crystal  space group  functional  formation energy [eV/atom]
Al₅RhZr  P4/mmm  PET-OMAD-S (machine-learned potential)  -0.63
Au₈Ag₂V  P1̄  r²SCAN  -0.06